Simulation summary

At the r²SCAN+rVV10 level, In14N9 (I-4m2) shows a net magnetic moment of 0.00 μB per formula unit.
According to r²SCAN+U+rVV10, NbMnP2O6 (P-1) (remark: the magnetic order is undecided) has a net magnetic moment of 0.00 μB per formula unit.